crystal, symmetry, case, method, remark, result
Ga2In2SSe3, "P1, #1", "neutral Se vacancy (site 4 of 6), 32-atom supercell, referenced to the pure elements", MACE-MPA-0+D3(BJ) (machine-learned potential), -, formation energy E_f 2.48 eV
MoS2Se4V2, "P3m1, #156", -, r2SCAN+rVV10, -, pressure coefficient of the band gap dE_g/dP -77.2 meV/GPa; computed dE_g/d ln V 2.50 eV; computed derivative of the smallest direct gap with respect to ln V -0.88 eV; logarithmic volume derivative of the magnetic moment 0.39; bulk modulus under hydrostatic loading 32.4 GPa
Ta3Ni4Cu, Pmmm, -, r2SCAN, -, density of states within about 0.2 eV of the Fermi energy 0.840 states/eV per atom
Cd3HgS3Te, "R3m, #160", -, TASK, -, hole effective mass (harmonic mean over directions) 0.356 m₀
Ag2GeS3, "Cmc2_1, #36", "interstitial H atom, at the chemical potential limit most favorable to the defect", r2SCAN with HSE06 band edges, -, "E_f(q = +1, EF = E_VBM) 0.25 eV; E_f(q = 0, EF = E_VBM) 1.69 eV; E_f(q = -1, EF = E_VBM) 2.71 eV"
Al2Cu6Mg, "C2/c, #15", -, r2SCAN, -, average Bader volume of Mg 5.4 Å³; average Bader volume of Cu 15.8 Å³; average Bader volume of Al 7.7 Å³
Y3ScRu8, R3m, -, r2SCAN, -, ρ × λ (worst axis) 17.7 ×10⁻¹⁶ Ω m²; spin polarization of the current -24 %
(101) AgBiF4 surface, "I4_1/amd, #141", "terminated by half a plane of F, with Ag beneath, from the bulk band edges", r2SCAN, -, surface electron affinity χ 3.06 eV
AuScTe2, "Amm2, #38", -, r2SCAN+rVV10, -, "Au 5d orbital occupancy per atom 9.6; gold 5d band centre (filled states only, Fermi level at zero) -4.65 eV; Sc 3d orbital occupancy per atom 1.8; scandium 3d band centre (filled states only, Fermi level at zero) -2.23 eV; Te 5s orbital occupancy per atom 1.8; tellurium 5s band centre (filled states only, Fermi level at zero) -11.49 eV"
Fr2KScBr6, Fm-3m, -, r2SCAN+rVV10, -, "computed smallest valence-to-conduction band separation at the same k-point 3.71 eV; computed band gap with SOC 3.60 eV; computed direct gap Eg,dir with spin-orbit coupling included 3.64 eV"
CuF8Sr2, "P-1, #2", -, r2SCAN, -, onset of opposite-spin states below the top of the valence band 0.10 eV; CBM offset between the two spin channels 0.02 eV
CoGa3Zr3, "C2/m, #12", -, r2SCAN, -, "Ga 4p orbital occupancy per atom 2.5; gallium 4p band centre (filled states only, Fermi level at zero) -2.42 eV"
In4Ti5, "I4/mmm, #139", -, r2SCAN, -, density of states within about 0.2 eV of the Fermi energy 0.634 states/eV per atom
BaMo4O24P6, "P1, #1", -, r2SCAN+U, -, mean atomic volume 13.7 Å^3/atom
Sr2ZnS3, Pnma, "interstitial S, in the growth that favours it most", r2SCAN with HSE06 band edges, -, E_form (EF at midgap) 1.17 eV
AgBaBr5Cu, "C2/c, #15", -, r2SCAN+rVV10, -, computed energy band gap 0.00 eV
AlHf2Ti, "P4/mmm, #123", -, PBEsol, -, B0 116 GPa
MgZnIn4Se8, R3m, -, PET-OMat-S (machine-learned potential), -, B0 50 GPa
(001) Pt10Zr7 surface, "Cmce, #64", -, r2SCAN, -, specific surface energy 1.86 J/m^2
(11-1) thortveitite-type Mn2O7P2 surface, "C2/m, #12", "terminated by half a plane of O, with half a plane of O and P beneath", r2SCAN+U, -, computed surface band gap 3.99 eV
CaMgSnF6, P312, -, r2SCAN, -, average Bader volume of Ca 11.8 Å³; average Bader volume of Mg 4.5 Å³; average Bader volume of Sn 20.6 Å³; average Bader volume of F 16.3 Å³
Bi3FeO7, P21, -, r2SCAN+U, -, Δa/a (%) per 1% ΔV/V 0.28; relative change in lattice constant b (%) for a volume expansion of 1% 0.26; % change in c per 1% change in cell volume 0.46
Ge2Ni, "C2/m, #12", under uniaxial strain of +3% in the [100] direction, MVS, -, density of states within about 0.2 eV of the Fermi energy 0.322 states/eV per atom
C12H14AgF6N6Sb, C2/c, -, r2SCAN+rVV10, -, nearest-neighbour bond length d(C–H) 1.08 Å; nearest-neighbour bond length d(C–N) 1.32 Å; nearest-neighbour bond length d(Sb–F) 1.89 Å; nearest-neighbour bond length d(Ag–N) 2.10 Å
AgBr2K, "P4/nmm, #129", -, r2SCAN, without LO-TO splitting, highest phonon wavenumber at q = 0 (without LO–TO splitting) 168 1/cm
(110) AgAlTe2 surface, "Pmn2_1, #31", film thickness 7.9 Å, HSE06, -, avg. NN distance rNN 2.585 Å; geometric slab thickness excluding atomic radii 6.686 Å; shortest interatomic distance d_min 2.511 Å
Cs2H6LiRu, "P-3m1, #164", -, HSE06, -, computed smallest valence-to-conduction band separation at the same k-point 2.50 eV
MgPd8, "I4/mmm, #139", -, r2SCAN, -, average net Bader charge per Mg atom 1.62 e; average net Bader charge per Pd atom -0.20 e
Ba2TaSnO6, P4/mmm, -, HISS, -, computed energy band gap 0.00 eV
AlLa2Li3Sn4, "P-4m2, #115", -, r2SCAN, -, mean atomic volume 23.4 Å^3/atom
SrRh2Ge2, I4/mmm, "(001) surface, ending in half a plane of Sr over Ge", r2SCAN, -, average surface stress (fxx + fyy)/2 (positive in tension) 0.8 N/m
Ni3PdSi4, "P2_1/m, #11", -, "r2SCAN, from the Fermi surface", -, average plasma frequency ωp 4.99 eV